Computed values

formula  symmetry  method  result
RbAg2MoBr8  P-1  r²SCAN+U+rVV10  (ρλ)_max (worst transport axis) 209 ×10⁻¹⁶ Ω m²; current spin polarisation P 8 %
CaGaLa3Si3  No. 25  r²SCAN  (ρλ)_max (worst transport axis) 193 ×10⁻¹⁶ Ω m²
Ni4Sc2Si4Zr  No. 71  r²SCAN  (ρλ)_max (worst transport axis) 28.6 ×10⁻¹⁶ Ω m²
BiPd12Y3  No. 123  r²SCAN  (ρλ)_max (worst transport axis) 31.8 ×10⁻¹⁶ Ω m²
GaMg2Pd2Sc  No. 26  r²SCAN  (ρλ)_max (worst transport axis) 23.2 ×10⁻¹⁶ Ω m²
Fe3Sn2S2  R-3m  r²SCAN  (ρλ)_max (worst transport axis) 25.0 ×10⁻¹⁶ Ω m²; current spin polarisation P 67 %
FePd4V  No. 47  r²SCAN  (ρλ)_max (worst transport axis) 26.6 ×10⁻¹⁶ Ω m²; current spin polarisation P 16 %
Cr4Cu3Te8  No. 44  r²SCAN  (ρλ)_max (worst transport axis) 50.6 ×10⁻¹⁶ Ω m²; current spin polarisation P 34 %
FeO9Sb2Sr3  No. 12  r²SCAN+U  (ρλ)_max (worst transport axis) 680 ×10⁻¹⁶ Ω m²
CeCdTl  P63/mmc  r²SCAN  (ρλ)_max (worst transport axis) 51.4 ×10⁻¹⁶ Ω m²
Mg2Rh3  No. 12  r²SCAN  (ρλ)_max (worst transport axis) 78.3 ×10⁻¹⁶ Ω m²
Zr4NbNi5Sn5  R3m  r²SCAN  (ρλ)_max (worst transport axis) 137 ×10⁻¹⁶ Ω m²
RbPtP  P-6m2  r²SCAN+rVV10  (ρλ)_max (worst transport axis) 384 ×10⁻¹⁶ Ω m²
Gd3Pt2Tl3  P-62m  r²SCAN  (ρλ)_max (worst transport axis) 35.7 ×10⁻¹⁶ Ω m²
Zr3PdAu2Al3  P-62m  r²SCAN  (ρλ)_max (worst transport axis) 40.6 ×10⁻¹⁶ Ω m²
HfNiTi  No. 63  r²SCAN  (ρλ)_max (worst transport axis) 13.5 ×10⁻¹⁶ Ω m²